Computed values

PBEsol predicts that orthorhombic Al1 Ba1 Ca2 (Cmcm) has a unit-cell volume (Z = 4) of 608.3 Å³ and a volume per atom of 38.02 Å³.
r2SCAN predicts that orthorhombic CaTiO3 (Pnma) has a unit-cell volume (Z = 4) of 222.8 Å³.